DFT results

| Compound | Symmetry | Theory | Result |
|---|---|---|---|
| Tl6SeI4 | P4/mnc | r2SCAN+rVV10 shifted to the HSE06 gap | RI (long-wavelength limit) 2.69; ion-clamped dielectric constant 7.23; 589 nm refractive index 3.06; zero-frequency electronic birefringence Δn(0) 0.107; Δn at 589 nm 0.296; direct absorption onset at α = 1 μm⁻¹ 2.00 eV |
| CeCuInS₃ | Cmcm, #63 | r2SCAN shifted to the HSE06 gap | RI (long-wavelength limit) 3.01; ion-clamped dielectric constant 9.06; 589 nm refractive index 3.65; zero-frequency electronic birefringence Δn(0) 0.314; Δn at 589 nm 1.041; direct absorption onset at α = 1 μm⁻¹ 1.40 eV |
| Sr₂PI | R-3m, #166 | r2SCAN+rVV10 shifted to the HSE06 gap | RI (long-wavelength limit) 2.29; ion-clamped dielectric constant 5.27; 589 nm refractive index 2.53; zero-frequency electronic birefringence Δn(0) 0.003; Δn at 589 nm 0.044; direct absorption onset at α = 1 μm⁻¹ 2.39 eV |
| Na₂Al₂SiS₆ | Cc, #9 | r2SCAN shifted to the HSE06 gap | RI (long-wavelength limit) 2.01; ion-clamped dielectric constant 4.02; 589 nm refractive index 2.06; zero-frequency electronic birefringence Δn(0) 0.030; Δn at 589 nm 0.035; νd 26 |
| Ag5PS4Cl2 | Amm2 | r2SCAN shifted to the HSE06 gap | RI (long-wavelength limit) 2.34; ion-clamped dielectric constant 5.49; 589 nm refractive index 2.47; zero-frequency electronic birefringence Δn(0) 0.071; Δn at 589 nm 0.102; νd 13 |
| Rb₂Ce₂CdSe₆ | C2/m, #12 | r2SCAN+rVV10 shifted to the HSE06 gap | RI (long-wavelength limit) 2.46; ion-clamped dielectric constant 6.05; 589 nm refractive index 3.45; zero-frequency electronic birefringence Δn(0) 0.336; Δn at 589 nm 1.288; direct absorption onset at α = 1 μm⁻¹ 2.04 eV |
| BaLaCdTaO₆ | Cm, #8 | r2SCAN shifted to the HSE06 gap | RI (long-wavelength limit) 2.06; ion-clamped dielectric constant 4.22; 589 nm refractive index 2.10; zero-frequency electronic birefringence Δn(0) 0.026; Δn at 589 nm 0.026; νd 36 |
| C₁₀H₄Cl₆N₂ | C2/c, #15 | r2SCAN+rVV10 shifted to the HSE06 gap | RI (long-wavelength limit) 1.84; ion-clamped dielectric constant 3.39; 589 nm refractive index 1.89; zero-frequency electronic birefringence Δn(0) 0.299; Δn at 589 nm 0.351; νd 22 |
| NaAg2PuCl6 | R-3 | r2SCAN+rVV10 shifted to the HSE06 gap | RI (long-wavelength limit) 1.76; ion-clamped dielectric constant 3.09; 589 nm refractive index 1.78; zero-frequency electronic birefringence Δn(0) 0.029; Δn at 589 nm 0.033; νd 43 |
| NaBa₄Re₃O₁₂ | Im-3m, #229 | r2SCAN shifted to the HSE06 gap | RI (long-wavelength limit) 3.33; ion-clamped dielectric constant 11.1; 589 nm refractive index 2.81; direct absorption onset at α = 1 μm⁻¹ 1.60 eV; calculated energy difference ΔE (absorption onset minus band gap) 0.03 eV; direct absorption onset at α = 10 μm⁻¹ 1.63 eV |
| potassium aluminum molybdate | P-3m1, #164 | r2SCAN shifted to the HSE06 gap | RI (long-wavelength limit) 1.86; ion-clamped dielectric constant 3.44; 589 nm refractive index 1.90; zero-frequency electronic birefringence Δn(0) 0.042; Δn at 589 nm 0.044; νd 30 |
| NiSnF₄ | P-1, #2 | r2SCAN+U shifted to the HSE06 gap | RI (long-wavelength limit) 1.79; ion-clamped dielectric constant 3.19; 589 nm refractive index 1.83; zero-frequency electronic birefringence Δn(0) 0.089; Δn at 589 nm 0.112; νd 25 |
| Ba₃La₂UAs₆ | C2/m, #12 | r2SCAN+rVV10 shifted to the HSE06 gap | RI (long-wavelength limit) 3.40; ion-clamped dielectric constant 11.6; 589 nm refractive index 3.46; zero-frequency electronic birefringence Δn(0) 0.170; Δn at 589 nm 0.444; direct absorption onset at α = 1 μm⁻¹ 1.15 eV |
| aluminum tantalate | Pnc2, #30 | r2SCAN shifted to the HSE06 gap | RI (long-wavelength limit) 2.04; ion-clamped dielectric constant 4.15; 589 nm refractive index 2.08; zero-frequency electronic birefringence Δn(0) 0.109; Δn at 589 nm 0.119; νd 39 |
| KAu(SeO₄)₂ | C2/m, #12 | r2SCAN shifted to the HSE06 gap | RI (long-wavelength limit) 1.87; ion-clamped dielectric constant 3.51; 589 nm refractive index 1.93; zero-frequency electronic birefringence Δn(0) 0.244; Δn at 589 nm 0.289; νd 20 |
| Tl₂ThTeO₆ | Fm-3m, #225 | r2SCAN shifted to the HSE06 gap | RI (long-wavelength limit) 2.22; ion-clamped dielectric constant 4.91; 589 nm refractive index 2.29; νd 22; direct absorption onset at α = 1 μm⁻¹ 3.40 eV; calculated energy difference ΔE (absorption onset minus band gap) 0.01 eV |
| BaBi₂S₄ | P-6, #174 | r2SCAN+rVV10 shifted to the HSE06 gap | RI (long-wavelength limit) 3.05; ion-clamped dielectric constant 9.32; 589 nm refractive index 3.53; zero-frequency electronic birefringence Δn(0) 0.214; Δn at 589 nm 0.434; direct absorption onset at α = 1 μm⁻¹ 1.93 eV |
| Ba₂La₂CoW₂O₁₂ | R-3m, #166 | r2SCAN+U shifted to the HSE06 gap | RI (long-wavelength limit) 2.19; ion-clamped dielectric constant 4.82; 589 nm refractive index 2.27; zero-frequency electronic birefringence Δn(0) 0.071; Δn at 589 nm 0.085; νd 22 |
| CuAuCl₄ | C2/c, #15 | r2SCAN+rVV10 shifted to the HSE06 gap | RI (long-wavelength limit) 2.55; ion-clamped dielectric constant 6.52; 589 nm refractive index 1.25; zero-frequency electronic birefringence Δn(0) 0.557; Δn at 589 nm 1.076; direct absorption onset at α = 1 μm⁻¹ 1.51 eV |
| MoOF | C2/m, #12 | r2SCAN+U+rVV10 shifted to the HSE06 gap | RI (long-wavelength limit) 2.10; ion-clamped dielectric constant 4.39; 589 nm refractive index 2.18; zero-frequency electronic birefringence Δn(0) 0.220; Δn at 589 nm 0.242; νd 15 |
| SrPb₂CdCl₈ | P2/m, #10 | r2SCAN+rVV10 shifted to the HSE06 gap | RI (long-wavelength limit) 1.89; ion-clamped dielectric constant 3.59; 589 nm refractive index 1.95; zero-frequency electronic birefringence Δn(0) 0.038; Δn at 589 nm 0.041; νd 24 |
| Cs₄PoS | P4/mmm, #123 | r2SCAN+rVV10 shifted to the HSE06 gap | RI (long-wavelength limit) 1.94; ion-clamped dielectric constant 3.77; 589 nm refractive index 2.08; zero-frequency electronic birefringence Δn(0) 0.021; Δn at 589 nm 0.029; direct absorption onset at α = 1 μm⁻¹ 2.90 eV |
| KAlPo₂ | I4/mcm, #140 | r2SCAN shifted to the HSE06 gap with spin–orbit coupling | RI (long-wavelength limit) 2.77; ion-clamped dielectric constant 7.67; 589 nm refractive index 3.44; zero-frequency electronic birefringence Δn(0) 0.354; Δn at 589 nm 0.666; direct absorption onset at α = 1 μm⁻¹ 1.83 eV |
| PbHgBr₄ | C2/m, #12 | r2SCAN+rVV10 shifted to the HSE06 gap | RI (long-wavelength limit) 2.20; ion-clamped dielectric constant 4.85; 589 nm refractive index 2.32; zero-frequency electronic birefringence Δn(0) 0.077; Δn at 589 nm 0.082; direct absorption onset at α = 1 μm⁻¹ 3.14 eV |